Simulation summary

CaYRhAg (P4mm) by r2SCAN → unscreened Drude plasma frequency ħω_p 4.91 eV, smallest eigenvalue of the unscreened plasma frequency tensor 4.65 eV, lowest bulk plasmon energy 10.96 eV, −ε′/ε″ (633 nm) 0.70, total solar absorptance of an opaque surface 37 %, VLT (10 nm film) 44 %
Ca2Cu3Ga5 (P-4m2) by r2SCAN → unscreened Drude plasma frequency ħω_p 5.34 eV, smallest eigenvalue of the unscreened plasma frequency tensor 2.68 eV, lowest bulk plasmon energy 12.99 eV, −ε′/ε″ (633 nm) 0.34, total solar absorptance of an opaque surface 34 %, VLT (10 nm film) 19 %
Rh2AuIn4 (R-3m) by r2SCAN → unscreened Drude plasma frequency ħω_p 5.09 eV, smallest eigenvalue of the unscreened plasma frequency tensor 4.27 eV, lowest bulk plasmon energy 12.09 eV, −ε′/ε″ (633 nm) 0.43, total solar absorptance of an opaque surface 33 %, VLT (10 nm film) 27 %
KI4 (P1) by r2SCAN+rVV10 → unscreened Drude plasma frequency ħω_p 4.38 eV, smallest eigenvalue of the unscreened plasma frequency tensor 0.05 eV, lowest bulk plasmon energy 4.68 eV, width of the transparency window above the plasmon 1.55 eV, −ε′/ε″ (633 nm) 0.90, total solar absorptance of an opaque surface 59 %
V2Co3Ga2 (R-3m) by r2SCAN → unscreened Drude plasma frequency ħω_p 3.09 eV, smallest eigenvalue of the unscreened plasma frequency tensor 2.85 eV, lowest bulk plasmon energy 15.65 eV, total solar absorptance of an opaque surface 45 %, VLT (10 nm film) 12 %, hyperbolic spectral bandwidth Δ(ħω) 0.00 eV
Ba3Mn2ScO9 (P-3m1) by r2SCAN+U → unscreened Drude plasma frequency ħω_p 1.44 eV, smallest eigenvalue of the unscreened plasma frequency tensor 1.05 eV, lowest bulk plasmon energy 0.83 eV, width of the transparency window above the plasmon 0.00 eV, total solar absorptance of an opaque surface 80 %, VLT (10 nm film) 66 %
NbRhP (Pnma) by r2SCAN → unscreened Drude plasma frequency ħω_p 3.05 eV, total solar absorptance of an opaque surface 46 %, VLT (10 nm film) 18 %, average imaginary part of the interband relative permittivity (800–2500 nm) 27
PdAuSn2 (P-3m1) by r2SCAN → unscreened Drude plasma frequency ħω_p 7.03 eV, smallest eigenvalue of the unscreened plasma frequency tensor 6.39 eV, lowest bulk plasmon energy 12.63 eV, −ε′/ε″ (633 nm) 0.77, total solar absorptance of an opaque surface 27 %, VLT (10 nm film) 21 %
LiTh2Ir4Si3 (P-4m2) by r2SCAN → unscreened Drude plasma frequency ħω_p 3.16 eV, smallest eigenvalue of the unscreened plasma frequency tensor 2.79 eV, lowest bulk plasmon energy 17.54 eV, total solar absorptance of an opaque surface 50 %, VLT (10 nm film) 25 %, hyperbolic spectral bandwidth Δ(ħω) 0.00 eV
Sr3Ir4Si4 (I-43m) by r2SCAN → unscreened Drude plasma frequency ħω_p 2.22 eV, lowest bulk plasmon energy 16.38 eV, total solar absorptance of an opaque surface 52 %, VLT (10 nm film) 40 %, average imaginary part of the interband relative permittivity (800–2500 nm) 29
Ti2AgGa3 (Imm2) by r2SCAN → unscreened Drude plasma frequency ħω_p 2.26 eV, smallest eigenvalue of the unscreened plasma frequency tensor 1.71 eV, lowest bulk plasmon energy 15.11 eV, total solar absorptance of an opaque surface 48 %, VLT (10 nm film) 27 %, hyperbolic spectral bandwidth Δ(ħω) 0.00 eV
NbSb2 (I4/mcm) by r2SCAN → unscreened Drude plasma frequency ħω_p 4.04 eV, smallest eigenvalue of the unscreened plasma frequency tensor 3.64 eV, lowest bulk plasmon energy 18.19 eV, total solar absorptance of an opaque surface 48 %, VLT (10 nm film) 19 %, hyperbolic spectral bandwidth Δ(ħω) 0.00 eV